Simulation summary

formula; space group; case; functional; average volume per atom [Å³/atom]
Ni2PtMn; P4/mmm; -; optB88-vdW; 12.6
monoclinic IrSbP; P21/c, #14; (001) biaxial strain, ε = +1.6%; SevenNet-0 (machine-learned potential); 19.4